Simulation summary

## CdCuPdLu (F-43m)
DFT (r2SCAN) results
interband part of Im ε(ω) at a photon energy of 0.5 eV: 102
interband part of Im ε(ω) at a photon energy of 0.75 eV: 55
interband part of Im ε(ω) at a photon energy of 1 eV: 20
interband part of Im ε(ω) at a photon energy of 1.25 eV: 9.1
interband part of Im ε(ω) at a photon energy of 1.5 eV: 5.1
interband part of Im ε(ω) at a photon energy of 2 eV: 2.6

## platinum (I4/mmm)
DFT (r2SCAN) results
interband part of Im ε(ω) at a photon energy of 3 eV: 8.6
interband part of Im ε(ω) at a photon energy of 5 eV: 4.8

## ErAl2Ge2 (P-3m1)
DFT (r2SCAN) results
interband part of Im ε(ω) at a photon energy of 0.5 eV: 12
interband part of Im ε(ω) at a photon energy of 0.75 eV: 16
interband part of Im ε(ω) at a photon energy of 1 eV: 22
interband part of Im ε(ω) at a photon energy of 1.25 eV: 13
interband part of Im ε(ω) at a photon energy of 1.5 eV: 13
interband part of Im ε(ω) at a photon energy of 2 eV: 14

## TiLaB4 (P6/mmm)
DFT (r2SCAN) results
interband part of Im ε(ω) at a photon energy of 3 eV: 13
interband part of Im ε(ω) at a photon energy of 5 eV: 9.3

## Pt5InTe (P4/mmm)
DFT (r2SCAN) results
interband part of Im ε(ω) at a photon energy of 3 eV: 13
interband part of Im ε(ω) at a photon energy of 5 eV: 6.6

## InAu2Mg (Pm)
DFT (r2SCAN) results
interband part of Im ε(ω) at a photon energy of 0.5 eV: 85
interband part of Im ε(ω) at a photon energy of 0.75 eV: 55
interband part of Im ε(ω) at a photon energy of 1 eV: 33
interband part of Im ε(ω) at a photon energy of 1.25 eV: 27
interband part of Im ε(ω) at a photon energy of 1.5 eV: 19
interband part of Im ε(ω) at a photon energy of 2 eV: 18

## GaPd6Ge (P4/mmm)
DFT (r2SCAN) results
interband part of Im ε(ω) at a photon energy of 0.5 eV: 35
interband part of Im ε(ω) at a photon energy of 0.75 eV: 28
interband part of Im ε(ω) at a photon energy of 1 eV: 27
interband part of Im ε(ω) at a photon energy of 1.25 eV: 39
interband part of Im ε(ω) at a photon energy of 1.5 eV: 47
interband part of Im ε(ω) at a photon energy of 2 eV: 41

## Sn4Ga2Ba (Cmmm)
DFT (r2SCAN) results
interband part of Im ε(ω) at a photon energy of 0.5 eV: 104
interband part of Im ε(ω) at a photon energy of 0.75 eV: 73
interband part of Im ε(ω) at a photon energy of 1 eV: 49
interband part of Im ε(ω) at a photon energy of 1.25 eV: 36
interband part of Im ε(ω) at a photon energy of 1.5 eV: 25
interband part of Im ε(ω) at a photon energy of 2 eV: 18